Formula; Symmetry; Method; Absorptive part of the interband relative permittivity at 0.5 eV; Absorptive part of the interband relative permittivity at 0.75 eV; Absorptive part of the interband relative permittivity at 1 eV; Absorptive part of the interband relative permittivity at 1.25 eV; Absorptive part of the interband relative permittivity at 1.5 eV; Absorptive part of the interband relative permittivity at 2 eV
tetragonal Mg4NiCu; #124; r²SCAN; 105; 49; 30; 30; 20; 15